r2SCAN run on GdCoGe (P4/nmm) finished: cell volume V = 113.1 Å³, number of atoms in the cell = 6, volume per atom = 18.85 Å³
r2SCAN run on SnN2 (Pa-3) finished: cell volume V = 132.0 Å³, number of atoms in the cell = 12